First-principles data

At the hybrid DFT (HSE06) level, a vacancy on the Te sublattice in ordered ZnTe0.25Se0.75 (No. 215) (remark: further charges may be stable) shows a (+2/0) transition level above the valence band of 1.12 eV, a (+2/0) transition level below the conduction band of 1.00 eV, a (0/-2) transition level above the valence band of 2.08 eV and a (0/-2) transition level below the conduction band of 0.05 eV.

At the DFT (r2SCAN) level, PbUO4 (Pbcm) (at 300 K) shows an intragranular κ_lat along the a axis (grain size 100 nm) of 0.85 W/mK, a lattice contribution to the thermal conductivity along b within one grain of size 100 nm of 1.7 W/mK and a lattice contribution to the thermal conductivity along c within one grain of size 100 nm of 1.8 W/mK.

According to r2SCAN with HSE06 band edges, Li on Mg's site in MgSiP2 (Pna21) (remark: further charges may be stable) has an emission FWHM at 300 K for electron capture in charge state 0 of 0.32 eV.

According to DFT (r2SCAN), lanthanum lutetium oxide (No. 62) (remark: without LO-TO splitting) has a top zone-centre optical mode of 623 cm^-1.

At the r2SCAN + SOC level, Li3MnPtO6 (lithium manganese platinum oxide) (No. 5) shows an orbital moment per Mn atom for M ∥ [−0.83 0 1] of -0.027 μB, an orbital moment per Pt atom for M ∥ [−0.83 0 1] of 0.217 μB, an orbital moment per Mn atom for M ∥ [1 0 0.89] of -0.024 μB and an orbital moment per Pt atom for M ∥ [1 0 0.89] of 0.006 μB.

According to hybrid DFT (HSE06), O on As's site next to O on As's site in zinc-blende AlAs (F-43m) has a total spin moment for q = +2 of 0 μB.

At the r2SCAN with HSE06 band edges level, a vacancy on the Ti sublattice in tetragonal strontium titanium trioxide (optimal growth conditions for forming the defect) (remark: further charges may be stable; By its imaginary polar vibration the perfect crystal would distort at 0 K, and these numbers are for the undistorted form) shows a defect formation enthalpy with the Fermi energy at midgap of 2.87 eV.

According to DFT (r2SCAN), LaHfNi2Si2 (P-3m1) has a heat of formation of -0.8 eV atom⁻¹.

According to DFT (r2SCAN), ScCoAl intermetallic (No. 62) has an electronic DOS at the Fermi energy of 0.72 per eV per atom.

At the DFT (r2SCAN) level, ordered CaAuIn0.5Ga1.5 (No. 8) shows a heat of formation of -0.6 eV atom⁻¹.

According to r2SCAN+U, the (010) surface plane of Sc2V2O7 (scandium vanadium oxide) (No. 2) (terminated by O over O, Sc, V, O and O) has an azimuthally averaged tensile surface stress of 0.4 N/m.

According to BEEF-vdW, Li2In2SiSe6 (No. 9) has a heat of formation of -0.8 eV atom⁻¹.

According to r2SCAN+U, CaVSi2O7 (No. 5) has a theoretical energy gap of the non-polar reference of 0.64 eV.

At the DFT (r2SCAN) level, pyrite-type osmium ditelluride shows a heat of formation of -0.1 eV atom⁻¹.

According to hybrid DFT (HSE06), the (11-20) surface plane of TiNbMo2N4 (titanium niobium molybdenum nitride) (No. 187) (7.1-Å-thick slab) has a work function Φ of 3.8 eV.

According to r2SCAN+rVV10, tantalum(110) on rubidium fluoride (100), lattice match 2 (remark: this method failed a lab check: work of separation) has a work of separation of 0.424 J/m².

At the hybrid DFT (HSE06) level, N on O's site in Ca2Al2O5 (Ima2) (site 8c at 0.14 0.06 0.48) shows a 0–0 transition energy for electron capture starting from charge state 0 of 3.38 eV, a relaxation energy for electron capture in charge state 0 of 1.26 eV, a ⟨ħω⟩ (e⁻ capture, initial q = 0) of 69 meV, a HR factor S, lower limit (e⁻ capture, charge state 0) of 18.2, a classical barrier for electron capture by multiphonon emission at a center of charge 0 of 0.90 eV and a peak emission energy Eem for electron capture at charge 0 (if radiative) of 2.12 eV.

According to DFT (r2SCAN), NiIn4Ag intermetallic (No. 123) has a theoretical band gap of 0.0 eV.

At the r2SCAN with HSE06 band edges level, a nickel arsenide/zinc oxide (10-10) Schottky contact (remark: this method failed its lab check) shows an electron barrier height of 0.16 eV and a hole barrier height of 2.34 eV.

According to hybrid DFT (HSE06), Nd(SH)2Cl (No. 11) (remark: 4f levels left out) has a theoretical band gap of 3.6 eV.

At the a learned potential, Reuss's bound at 300 K, on a structure that the potential relaxed and DFT didn't level, Mo2BP3O12 (No. 176) shows a MLIP-predicted bulk modulus (Reuss average) at 300 K of 57.2 GPa.

According to DFT (r2SCAN), Cs2RbF3 (cesium rubidium fluoride) (No. 71) has a V/N of 26 Å³ per atom.

At the DFT (PBEsol) level, Fe3In intermetallic (No. 194) (all spins aligned parallel) shows an average DOS within approximately ±0.2 eV of the Fermi level of 0.611 states/eV per atom, a spin polarisation near the Fermi level of -39.44 % and a maximum local spin moment of 2.244 μB.

At the DFT (r2SCAN) level, Pd2AgBi (Fm-3m) shows a nearest-neighbour Pd–Ag distance of 2.87 Å and a nearest-neighbour Pd–Bi distance of 2.87 Å.